{"compound": "Mg₂BaLi₁₀", "space_group": "Fmmm, no. 69", "method": "r2SCAN+rVV10", "shear modulus [GPa]": 7, "Young's modulus [GPa]": 17}
{"compound": "PtZrMg₂", "space_group": "F4̄3m, no. 216", "method": "r2SCAN", "shear modulus [GPa]": 55.5, "Young's modulus [GPa]": 143, "Poisson ratio": 0.28, "density [g/cm³]": 7.70, "hydrostatic bulk modulus [GPa]": 110, "universal anisotropy index": 1.4}
{"compound": "Pd₂Ca₃", "space_group": "R3̄, no. 148", "method": "r2SCAN", "shear modulus [GPa]": 19.4, "Young's modulus [GPa]": 50.3, "Poisson ratio": 0.30, "density [g/cm³]": 4.27, "hydrostatic bulk modulus [GPa]": 41.2, "universal anisotropy index": 0.16}
{"compound": "RbYTe₂O₆", "space_group": "Pnma, no. 62", "method": "r2SCAN", "shear modulus [GPa]": 21.1, "Young's modulus [GPa]": 50.3, "Poisson ratio": 0.19, "density [g/cm³]": 4.80, "hydrostatic bulk modulus [GPa]": 20.4, "universal anisotropy index": 2.6}
{"compound": "Sc₂Cu₂Ba₄O₉", "space_group": "Fmmm, no. 69", "method": "r2SCAN", "shear modulus [GPa]": 48, "Young's modulus [GPa]": 124}
{"compound": "WAcN₃", "space_group": "R3m, no. 160", "method": "r2SCAN", "shear modulus [GPa]": 77, "Young's modulus [GPa]": 200}
{"compound": "TlLiO₂", "space_group": "I4₁/amd, no. 141", "method": "r2SCAN", "shear modulus [GPa]": 39.0, "Young's modulus [GPa]": 102, "Poisson ratio": 0.30, "density [g/cm³]": 8.46, "hydrostatic bulk modulus [GPa]": 83.4, "universal anisotropy index": 1.2}
{"compound": "MgTe₆O₁₃", "space_group": "R3̄, no. 148", "method": "r2SCAN", "shear modulus [GPa]": 35, "Young's modulus [GPa]": 84}